Computed values

r²SCAN predicts that Sc6CBi2 (space group Fm-3m) has a TC of 316 K, a T_MFA of 514 K, a Weiss constant θ of 514 K and a bandwidth of spin-wave excitations of 589 meV.

r²SCAN gives Sc5MgAl3 (space group P63/mcm) a TC of 44 K, a T_MFA of 67 K, a Weiss constant θ of 65 K and a bandwidth of spin-wave excitations of 231 meV.

r²SCAN+rVV10 gives C5H14N2O7Se2V (space group P21) a TC of 1.6 K, a T_MFA of 4.0 K, a Weiss constant θ of 4.0 K and a bandwidth of spin-wave excitations of 4.5 meV.

r²SCAN gives K4NaMg3F12 (space group Im-3m) a TC of 41 K, a T_MFA of 58 K, a Weiss constant θ of 54 K and a bandwidth of spin-wave excitations of 617 meV.

r²SCAN predicts that BiCu3Ni4O12 (space group Im-3) has a TC of 428 K, a T_MFA of 635 K, a Weiss constant θ of 635 K and a bandwidth of spin-wave excitations of 722 meV.

r²SCAN+U gives RaCrF6 (space group C2/m) a TC of 3.3 K, a T_MFA of 4.5 K, a Weiss constant θ of 4.5 K, a bandwidth of spin-wave excitations of 2.2 meV, a spin-wave stiffness constant D of 4.7 meV Å² and an exchange stiffness A of 0.03 pJ/m.

r²SCAN+U gives Mg2CrWO6 (space group P21/c) a TC of 102 K, a T_MFA of 149 K, a Weiss constant θ of 92 K, a bandwidth of spin-wave excitations of 101 meV, a spin-wave stiffness constant D of 88 meV Å² and an exchange stiffness A of 1.4 pJ/m.

r²SCAN predicts that YSc5Ga3 (space group P63/mcm) has a TC of 159 K, a T_MFA of 237 K, a Weiss constant θ of 237 K and a bandwidth of spin-wave excitations of 181 meV.

r²SCAN gives MgCr2Se4 (space group Fd-3m) a TC of 146 K, a T_MFA of 262 K, a Weiss constant θ of 262 K, a bandwidth of spin-wave excitations of 71 meV, a spin-wave stiffness constant D of 60 meV Å² and an exchange stiffness A of 0.94 pJ/m.

r²SCAN predicts that V5Cr4Ni (space group P4/mmm) has a TC of 1140 K, a T_MFA of 1720 K, a Weiss constant θ of -2370 K and a bandwidth of spin-wave excitations of 674 meV.